First-principles data

Hf1 Mg2 O6 Sn1 (R3, rhombohedral) by DFT-HSE06 => ε$_∞$ 3.61, refr. index 1.90, double refraction 0.019, below-bandgap Fresnel reflectance 0.096, electronic dipole polarizability 12.5 Å³ per formula unit
Ba1 O1 (P6$_3$/mmc, hexagonal) by DFT-HSE06 => ε$_∞$ 3.23, refr. index 1.80, double refraction 0.005, below-bandgap Fresnel reflectance 0.081, electronic dipole polarizability 4.99 Å³ per formula unit [experiment: Ba1 O1 (Fm-3m): electronic permittivity = 4 (square of refractive index), refractive index = 1.98 (at 589 nm, made by fusion)]
N1 Nb1 O2 Sr1 (Ima2, orthorhombic) by DFT-HSE06 => ε$_∞$ 5.48, refr. index 2.34, double refraction 0.159, below-bandgap Fresnel reflectance 0.161, electronic dipole polarizability 9.62 Å³ per formula unit
HfZrON2 (I4mm) by DFT-HSE06 => ε$_∞$ 4.73, refr. index 2.18, double refraction 0.330, below-bandgap Fresnel reflectance 0.137, electronic dipole polarizability 11.6 Å³ per formula unit